DFT results

Calculations on Pb2ZrSnO6 (P4mm) with GGA-PBE yield a unit-cell volume (Z = 1) of 146.1 Å³ and a volume per atom of 14.61 Å³. With PET-MAD-S 1.6 (machine-learned potential), we obtain for B3 AgBr a unit-cell volume (8 atoms) of 244.0 Å³. Calculations on Hf2WMoN4 (P4mm) with PET-OMat-S (machine-learned potential) yield a unit-cell volume of 87.33 Å³ and a number of atoms in the cell of 8. With DFT-LDA, we obtain for orthorhombic CS$_2$ (Pbcn) a unit-cell volume (12 atoms) of 268.7 Å³ and a volume per atom of 22.39 Å³. With r2SCAN meta-GGA, we obtain for orthorhombic Li$_2$BaI$_4$ (Cccm) a unit-cell volume of 1065 Å³ and a number of formula units Z of 4. Calculations on tetragonal Li$_2$Mn$_3$Te$_4$ (I$\bar{4}$2m) with HSE06 hybrid DFT yield a unit-cell volume of 540.0 Å³ and a number of atoms in the cell of 18. Calculations on trigonal Co$_3$NiSiGe (P3m1) with SevenNet-0 (machine-learned potential) yield a unit-cell volume of 66.73 Å³ and a number of formula units Z of 1. Calculations on trigonal Ga$_5$AlAs$_6$ (P3m1) with rSCAN yield a unit-cell volume (12 atoms) of 274.9 Å³ and a volume per atom of 22.91 Å³. Calculations on cubic Pt$_7$Cu (Fm$\bar{3}$m) with GGA-PBEsol yield a unit-cell volume of 467.9 Å³, a number of formula units Z of 4 and a volume per atom of 14.62 Å³. Calculations on CrTiO4 (P21/c) with r²SCAN+U yield a unit-cell volume of 119.5 Å³ and a number of atoms in the cell of 12. Calculations on monoclinic Li$_4$NiFe$_3$O$_8$ (P2/m) with r2SCAN meta-GGA yield a unit-cell volume of 140.5 Å³ and a number of atoms in the cell of 16. With r2SCAN meta-GGA, we obtain for Gd2Cl3 (C2/m) a unit-cell volume of 549.2 Å³, a number of atoms in the cell of 20 and a volume per atom of 27.46 Å³. With SevenNet-0 (machine-learned potential), we obtain for tetragonal BaPbSn$_2$O$_6$ (P4/mmm) a unit-cell volume of 143.8 Å³ and a number of formula units Z of 1. Calculations on L12 Co$_3$Al with MACE-MPA-0 (machine-learned potential) yield a unit-cell volume of 45.35 Å³ and a number of atoms in the cell of 4. With r²SCAN+rVV10, we obtain for triclinic C$_7$H$_{14}$ClN$_{10}$O$_6$Sm (P$\bar{1}$) a unit-cell volume (Z = 2) of 739.4 Å³. Calculations on Rb2KCrF6 (Fm-3m) with revPBE yield a unit-cell volume (40 atoms) of 756.8 Å³. Calculations on monoclinic Fe$_3$CoAl (Cm) with r2SCAN meta-GGA yield a unit-cell volume (20 atoms) of 237.4 Å³. With GGA-PBEsol, we obtain for tetragonal Zr$_3$Ni$_2$Ga (P4/mmm) a unit-cell volume (6 atoms) of 99.99 Å³. Calculations on MgVO3 (Cc) with r²SCAN+U yield a unit-cell volume of 197.4 Å³, a number of formula units Z of 4 and a volume per atom of 9.870 Å³. With r²SCAN+SOC, we obtain for orthorhombic TiNi$_4$Ga (Cmmm) a unit-cell volume of 148.9 Å³, a number of atoms in the cell of 12 and a volume per atom of 12.41 Å³. Calculations on rhombohedral Zr$_2$CAs (R$\bar{3}$m) with r2SCAN meta-GGA yield a unit-cell volume (hexagonal axes) of 397.0 Å³, a number of atoms in the cell of 24 and a volume per atom of 16.54 Å³. Calculations on Hf2N2Se (P63/mmc) with rev-vdW-DF2 yield a unit-cell volume (Z = 2) of 148.4 Å³. Calculations on triclinic C$_{20}$H$_{14}$N$_4$ (P$\bar{1}$) with rVV10 (remark: doubtful: the cell isn't fully relaxed) yield a unit-cell volume of 366.3 Å³ and a number of atoms in the cell of 38. Calculations on tetragonal CaZn$_3$Ge (I4mm) with GGA-PBEsol yield a unit-cell volume of 180.8 Å³ and a number of atoms in the cell of 10. With MACE-MPA-0+D3(BJ) (machine-learned potential), we obtain for tetragonal SiGeO$_4$ (P$\bar{4}$2$_1$m) a unit-cell volume (12 atoms) of 104.6 Å³. Calculations on cubic RhCo$_7$ (Fm$\bar{3}$m) with MACE-MPA-0 (machine-learned potential) yield a unit-cell volume of 367.2 Å³, a number of atoms in the cell of 32 and a volume per atom of 11.47 Å³. With r²SCAN+SOC, we obtain for tetragonal Ir$_3$Ru (P4/mmm) a unit-cell volume of 56.17 Å³ and a number of formula units Z of 1. Calculations on rhombohedral HgGa$_4$Sb$_4$S (R3m) with PET-OMat-S (machine-learned potential) yield a unit-cell volume (hexagonal axes, Z = 3) of 884.8 Å³. With GGA-PBEsol, we obtain for rock-salt SrO (Fm$\bar{3}$m) a unit-cell volume (8 atoms) of 134.5 Å³. With PBE+U, we obtain for orthorhombic Mn$_2$NbVO$_7$ (Ima2) a unit-cell volume of 531.1 Å³, a number of atoms in the cell of 44 and a volume per atom of 12.07 Å³. Calculations on hexagonal MnCuGa (P6$_3$/mmc) with r2SCAN meta-GGA yield a unit-cell volume (Z = 2) of 82.56 Å³. Calculations on orthorhombic KSrVO$_4$ (Pnma) with r2SCAN meta-GGA yield a unit-cell volume (Z = 4) of 431.5 Å³.